[rev-vdW-DF2] rhombohedral AlClS [#160], uniaxially strained by -0.8% along [11-20]: median photon energy hν for optical transitions = 7.593 eV, strain energy = 0.407 meV/atom, uniaxial stress σ (positive in tension) = -0.652 GPa
[r2SCAN] tetragonal AlCu4Ga3La2 [#115]: K_0 = 93 GPa
[r²SCAN with HSE06 band edges] Lu2Mo3O12 [Pbcn], Mg on Lu's site: emission bandwidth at 300 K for electron capture by a center of charge 0 = 0.67 eV
[BEEF-vdW] CaRh5 [P6/mmm]: heat of formation = -0.1 eV/atom
[r²SCAN+rVV10] monoclinic AuCdORb2 [#11]: EFG V_zz (Cd) = -21.9 ×10²¹ V/m², Cd quadrupolar asymmetry parameter η_Q = 0.64, EFG V_zz (O) = 5.66 ×10²¹ V/m², O quadrupolar asymmetry parameter η_Q = 0.40, modulus of the oxygen nuclear quadrupole coupling e²Qq/h = 3.50 MHz, O NQR frequency ν_NQR (highest line) = 1.02 MHz
[r²SCAN+U] monoclinic CaFeNbO7Zr [#9]: iron 3d occupation number per atom = 5.6, occupied Fe 3d band center relative to the valence band maximum = -5.53 eV, zirconium 4d occupation number per atom = 1.7, occupied Zr 4d band center relative to the valence band maximum = -3.37 eV, niobium 4d occupation number per atom = 2.5, occupied Nb 4d band center relative to the valence band maximum = -4.23 eV
[r²SCAN+rVV10] triclinic MgCO3·5H2O [#2]: heat of formation = -1.3 eV/atom
[r2SCAN] orthorhombic B2CNd [#55]: electrical resistivity of a square nanowire 8 nm wide at 300 K (r2SCAN) = 45.6 μΩ·cm
[r2SCAN] V4Ru3Rh [P4/mmm]: minimum vanadium–ruthenium bond distance d_min = 2.56 angstrom, minimum vanadium–rhodium bond distance d_min = 2.67 angstrom
[r2SCAN] monoclinic Cd5SeSnTe5 [#8]: heat of formation = -0.4 eV/atom
[r2SCAN] LaCo2Al2B [P4/mmm]: La local moment = 0.04 Bohr magnetons, Co local moment = 0.78 Bohr magnetons, B local moment = -0.03 Bohr magnetons
[r²SCAN with spin–orbit coupling] tetragonal HoSe2 [#129] (remark: The undoped crystal's own electrons and holes change the coefficient by 10 μV/K or more up to 10²⁰ per cm³ at 300 K, up to 10²¹ at 600 K and up to 10²¹ at 900 K, and the second set's often at heavier doping and lower temperature too. Those values hang on the overlap, and on giving electrons and holes the same relaxation time. r2SCAN can close a real gap): undoped electrical conductivity over relaxation time along the a axis at 300 K = 890 ×10¹⁸ per Ω m s, undoped electrical conductivity over relaxation time along the a axis at 600 K = 890 ×10¹⁸ per Ω m s, undoped electrical conductivity over relaxation time along the a axis at 900 K = 890 ×10¹⁸ per Ω m s, undoped electrical conductivity over relaxation time along the c axis at 300 K = 2.5 ×10¹⁸ per Ω m s, undoped electrical conductivity over relaxation time along the c axis at 600 K = 2.6 ×10¹⁸ per Ω m s, undoped electrical conductivity over relaxation time along the c axis at 900 K = 2.8 ×10¹⁸ per Ω m s